Simulation summary

| Compound | Space group | Method | Magnetic moment [Bohr magnetons per atom] |
|---|---|---|---|
| Hf4TiRh3 | Pmmm | DFT (r2SCAN) | 0.00 |
| RaCrF4 | #140 | r²SCAN+U | 0.00 |
| Ti4TaN3 | #63 | DFT (r2SCAN) | 0.00 |
| Gd4TiO4Se4 | C2/m | DFT (r2SCAN) | 0.00 |